When Y3Zn (Cmcm) is calculated with r²SCAN, the distance to the convex hull is 31 meV atom⁻¹, the cohesive energy per atom is 3.63 eV per atom, the electronic density of states at the Fermi level N(EF) is 0.82 per eV per atom, the unenhanced Sommerfeld coefficient γ is 7.76 mJ/(mol K²) and the ρ is 4.82 g cm⁻³.

When C3H9BF3P (P2_1/m) is calculated with r²SCAN+rVV10, the vibrational entropy S_vib at T = 50 K is 27 J/(mol K), the vibrational entropy S_vib at T = 100 K is 71 J/(mol K), the vibrational entropy S_vib at T = 200 K is 151 J/(mol K), the vibrational entropy S_vib at T = 298 K is 216 J/(mol K), the vibrational entropy S_vib at T = 600 K is 374 J/(mol K) and the vibrational entropy S_vib at T = 1000 K is 527 J/(mol K).

We ran r²SCAN on La3Al3Sn2 (Cmcm) and found that its distance to the convex hull is 78 meV atom⁻¹, its cohesive energy per atom is 4.26 eV per atom, its electronic density of states at the Fermi level N(EF) is 0.54 per eV per atom, its unenhanced Sommerfeld coefficient γ is 10.08 mJ/(mol K²), its ρ is 5.42 g cm⁻³ and its formation enthalpy with spin-orbit coupling is -0.625 eV per atom.

We ran PBEsol+DMFT on Mo3NP (Cmcm) (same cell size and shape as Cr3NP) and found that its γ is 7.205 mJ/(mol K²).